formula	space group	method	result
Ba1 In2 Rh3	P6/mmm, hexagonal	r2SCAN	Ba 5d partial density of states at the Fermi level per eV per Ba atom 0.22; Rh 4d partial density of states at the Fermi level per eV per Rh atom 0.66; In 5s partial density of states at the Fermi level per eV per In atom 0.048; In 5p partial density of states at the Fermi level per eV per In atom 0.28
Mg1 Ni2 O4	Cm, monoclinic	r2SCAN+U	Ni 3d partial density of states at the Fermi level per eV per Ni atom 0.12; O 2p partial density of states at the Fermi level per eV per O atom 0.11
Al1 C1 Co2 Sc1	Cmcm, orthorhombic	r2SCAN	Sc 3d partial density of states at the Fermi level per eV per Sc atom 0.53; Co 3d partial density of states at the Fermi level per eV per Co atom 0.78; Al 3p partial density of states at the Fermi level per eV per Al atom 0.23; C 2p partial density of states at the Fermi level per eV per C atom 0.27
Rh1 Si2 Tc1 Yb1	I-4m2, tetragonal	r2SCAN	Yb 5d partial density of states at the Fermi level per eV per Yb atom 0.31; Yb 4f partial density of states at the Fermi level per eV per Yb atom 3.37; Tc 4d partial density of states at the Fermi level per eV per Tc atom 0.68; Rh 4d partial density of states at the Fermi level per eV per Rh atom 0.26; Si 3p partial density of states at the Fermi level per eV per Si atom 0.16
Cu12 Y1	I4/mmm, tetragonal	r2SCAN	Y 4d partial density of states at the Fermi level per eV per Y atom 0.81; Cu 3d partial density of states at the Fermi level per eV per Cu atom 0.10
Co1 Cu1 La2 N1	P4/mmm, tetragonal	r2SCAN	La 5d partial density of states at the Fermi level per eV per La atom 0.71; La 4f partial density of states at the Fermi level per eV per La atom 0.098; Co 3d partial density of states at the Fermi level per eV per Co atom 0.63; Cu 3d partial density of states at the Fermi level per eV per Cu atom 0.10; N 2p partial density of states at the Fermi level per eV per N atom 0.090
InTiSe2	P-6m2	r2SCAN	In 5s partial density of states at the Fermi level per eV per In atom 0.17; In 5p partial density of states at the Fermi level per eV per In atom 0.31; Ti 3d partial density of states at the Fermi level per eV per Ti atom 1.27; Se 4p partial density of states at the Fermi level per eV per Se atom 0.11
Bi2 In4 Sn3	C2/m, monoclinic	r2SCAN+rVV10	In 5s partial density of states at the Fermi level per eV per In atom 0.12; In 5p partial density of states at the Fermi level per eV per In atom 0.31; Sn 5s partial density of states at the Fermi level per eV per Sn atom 0.083; Sn 5p partial density of states at the Fermi level per eV per Sn atom 0.39; Bi 6s partial density of states at the Fermi level per eV per Bi atom 0.047; Bi 6p partial density of states at the Fermi level per eV per Bi atom 0.50
Ni1 Sc6 Te2	P-62m, hexagonal	r2SCAN	Sc 3d partial density of states at the Fermi level per eV per Sc atom 1.29; Ni 3d partial density of states at the Fermi level per eV per Ni atom 0.62; Te 5s partial density of states at the Fermi level per eV per Te atom 0.005; Te 5p partial density of states at the Fermi level per eV per Te atom 0.055
Bi1 Cu2 Pd5 Sr2	P4/mbm, tetragonal	r2SCAN	Sr 4d partial density of states at the Fermi level per eV per Sr atom 0.11; Pd 4d partial density of states at the Fermi level per eV per Pd atom 0.15; Cu 3d partial density of states at the Fermi level per eV per Cu atom 0.061; Bi 6s partial density of states at the Fermi level per eV per Bi atom 0.048; Bi 6p partial density of states at the Fermi level per eV per Bi atom 0.45
Rh1 Ru1 Ti2	Fm-3m, cubic	r2SCAN	Ti 3d partial density of states at the Fermi level per eV per Ti atom 0.91; Ru 4d partial density of states at the Fermi level per eV per Ru atom 0.39; Rh 4d partial density of states at the Fermi level per eV per Rh atom 0.88
Cu2Au4AlSn	R-3m	r2SCAN	Cu 3d partial density of states at the Fermi level per eV per Cu atom 0.086; Au 5d partial density of states at the Fermi level per eV per Au atom 0.072; Al 3p partial density of states at the Fermi level per eV per Al atom 0.29; Sn 5s partial density of states at the Fermi level per eV per Sn atom 0.13; Sn 5p partial density of states at the Fermi level per eV per Sn atom 0.39
Fe1 Mn2 Pt1	I-4m2, tetragonal	r2SCAN	Mn 3d partial density of states at the Fermi level per eV per Mn atom 0.38; Fe 3d partial density of states at the Fermi level per eV per Fe atom 0.63; Pt 5d partial density of states at the Fermi level per eV per Pt atom 0.20
Ba1 Tl4	C2/m, monoclinic	r2SCAN	Ba 5d partial density of states at the Fermi level per eV per Ba atom 0.37; Tl 6s partial density of states at the Fermi level per eV per Tl atom 0.060; Tl 6p partial density of states at the Fermi level per eV per Tl atom 0.33
Sc4PdAg	F-43m	r2SCAN	Sc 3d partial density of states at the Fermi level per eV per Sc atom 1.13; Pd 4d partial density of states at the Fermi level per eV per Pd atom 0.10; Ag 4d partial density of states at the Fermi level per eV per Ag atom 0.065
Mo12 P7	P-6, hexagonal	r2SCAN	Mo 4d partial density of states at the Fermi level per eV per Mo atom 0.74; P 3p partial density of states at the Fermi level per eV per P atom 0.12
In1 Mg2 Pt3	Cmmm, orthorhombic	r2SCAN	Pt 5d partial density of states at the Fermi level per eV per Pt atom 0.13; In 5s partial density of states at the Fermi level per eV per In atom 0.072; In 5p partial density of states at the Fermi level per eV per In atom 0.30
CrB-type YGe	-	r2SCAN	Y 4d partial density of states at the Fermi level per eV per Y atom 0.65; Ge 4s partial density of states at the Fermi level per eV per Ge atom 0.006; Ge 4p partial density of states at the Fermi level per eV per Ge atom 0.19
beta-TiCu<sub>4</sub>	-	r2SCAN	Ti 3d partial density of states at the Fermi level per eV per Ti atom 1.20; Cu 3d partial density of states at the Fermi level per eV per Cu atom 0.099
BaSrGa3	Cmcm	r2SCAN	Ba 5d partial density of states at the Fermi level per eV per Ba atom 0.71; Sr 4d partial density of states at the Fermi level per eV per Sr atom 0.54; Ga 4s partial density of states at the Fermi level per eV per Ga atom 0.009; Ga 4p partial density of states at the Fermi level per eV per Ga atom 0.67
C1 Ge1 Sc3	Pm-3m, cubic	r2SCAN	Sc 3d partial density of states at the Fermi level per eV per Sc atom 0.72; Ge 4s partial density of states at the Fermi level per eV per Ge atom 0.001; Ge 4p partial density of states at the Fermi level per eV per Ge atom 0.009; C 2p partial density of states at the Fermi level per eV per C atom 0.032
K3 Np3 S8 Sn1	R-3m, rhombohedral	r2SCAN+rVV10	Np 6d partial density of states at the Fermi level per eV per Np atom 0.14; Np 5f partial density of states at the Fermi level per eV per Np atom 0.88; Sn 5s partial density of states at the Fermi level per eV per Sn atom 0.35; Sn 5p partial density of states at the Fermi level per eV per Sn atom 0.015; S 3p partial density of states at the Fermi level per eV per S atom 0.16
Ga2 Ir1 Zr2	P4/mnc, tetragonal	r2SCAN	Zr 4d partial density of states at the Fermi level per eV per Zr atom 0.23; Ir 5d partial density of states at the Fermi level per eV per Ir atom 0.15; Ga 4s partial density of states at the Fermi level per eV per Ga atom 0.003; Ga 4p partial density of states at the Fermi level per eV per Ga atom 0.049
Ba3 Cd4 La1	P4/mmm, tetragonal	r2SCAN	Ba 5d partial density of states at the Fermi level per eV per Ba atom 0.77; La 5d partial density of states at the Fermi level per eV per La atom 0.87; La 4f partial density of states at the Fermi level per eV per La atom 0.13; Cd 4d partial density of states at the Fermi level per eV per Cd atom 0.007
Au2 Mg1 Zn4	R-3m, rhombohedral	r2SCAN	Au 5d partial density of states at the Fermi level per eV per Au atom 0.049; Zn 3d partial density of states at the Fermi level per eV per Zn atom 0.005
Co1 Ni1 Rh1 Ti1	Pmmm, orthorhombic	r2SCAN	Ti 3d partial density of states at the Fermi level per eV per Ti atom 0.32; Co 3d partial density of states at the Fermi level per eV per Co atom 0.76; Ni 3d partial density of states at the Fermi level per eV per Ni atom 0.30; Rh 4d partial density of states at the Fermi level per eV per Rh atom 0.34
Al1 Co4 Sc3	Pmmm, orthorhombic	r2SCAN	Sc 3d partial density of states at the Fermi level per eV per Sc atom 0.18; Co 3d partial density of states at the Fermi level per eV per Co atom 0.25; Al 3p partial density of states at the Fermi level per eV per Al atom 0.25
MnCu6Zn	C2/m	r2SCAN	Mn 3d partial density of states at the Fermi level per eV per Mn atom 0.37; Cu 3d partial density of states at the Fermi level per eV per Cu atom 0.074; Zn 3d partial density of states at the Fermi level per eV per Zn atom 0.007
Ga1 Y1 Zn1	Immm, orthorhombic	r2SCAN	Y 4d partial density of states at the Fermi level per eV per Y atom 1.20; Zn 3d partial density of states at the Fermi level per eV per Zn atom 0.018; Ga 4s partial density of states at the Fermi level per eV per Ga atom 0.009; Ga 4p partial density of states at the Fermi level per eV per Ga atom 0.28
La4 Si5 Zn3	P-6m2, hexagonal	r2SCAN	La 5d partial density of states at the Fermi level per eV per La atom 1.02; La 4f partial density of states at the Fermi level per eV per La atom 0.077; Zn 3d partial density of states at the Fermi level per eV per Zn atom 0.014; Si 3p partial density of states at the Fermi level per eV per Si atom 0.15
Hf1 Zn5	Cmmm, orthorhombic	r2SCAN	Hf 5d partial density of states at the Fermi level per eV per Hf atom 1.08; Zn 3d partial density of states at the Fermi level per eV per Zn atom 0.011
Zr2Pt3CuSi4	P-4m2	r2SCAN	Zr 4d partial density of states at the Fermi level per eV per Zr atom 0.75; Pt 5d partial density of states at the Fermi level per eV per Pt atom 0.14; Cu 3d partial density of states at the Fermi level per eV per Cu atom 0.13; Si 3p partial density of states at the Fermi level per eV per Si atom 0.12